CsKSe [P6_3/mmc, #194]; r2SCAN+rVV10; cell volume V (Z = 2) 210.8 Å³; volume per atom 35.13 Å³
LiAuCl4 [C2/c]; DFT-r2SCAN; cell volume V 604.8 Å³; number of atoms in the cell 24; volume per atom 25.20 Å³
CoNiGeSi [P21]; DFT-PBEsol; cell volume V 92.43 Å³; number of formula units Z 2
F6In2LiLu [Fm-3m, #225]; DFT-r2SCAN; cell volume V 603.6 Å³; number of atoms in the cell 40; volume per atom 15.09 Å³
C10H12As2O4 [P-1, #2]; HSE06+D3(BJ); cell volume V (Z = 1) 304.0 Å³; volume per atom 10.86 Å³
Li2Na2S3Se5V4 [Cm, #8]; MACE-MPA-0 (machine-learned potential); cell volume V 579.7 Å³; number of atoms in the cell 32
BiNbO4 [C2/c]; DFT-r2SCAN; cell volume V 316.1 Å³; number of formula units Z 4
ClNdTe [P4/nmm, #129]; DFT-PBEsol; cell volume V (Z = 2) 156.4 Å³
CsLaSiO4 [Pnma]; DFT-r2SCAN; cell volume V (Z = 4) 444.6 Å³
In6Pd [P4/mmm, #123]; LDA+SOC; cell volume V 161.5 Å³; number of formula units Z 1; volume per atom 23.07 Å³
B3 ClLi; DFT-r2SCAN; cell volume V 163.5 Å³; number of atoms in the cell 8
NbS2 [P6_3/mmc, #194]; PBE+D3(BJ); cell volume V 108.7 Å³; number of formula units Z 2
In2STe4 [C2/m, #12]; r2SCAN+D3(BJ); cell volume V (14 atoms) 453.9 Å³
Si3Sn [Imm2, #44]; mBEEF; cell volume V 370.4 Å³; number of formula units Z 4
RuTa11 [Immm, #71]; DFT-PBEsol; cell volume V 413.5 Å³; number of formula units Z 2
AuCrSe2 [P-3m1, #164]; MACE-MPA-0 (machine-learned potential); cell volume V (4 atoms) 81.51 Å³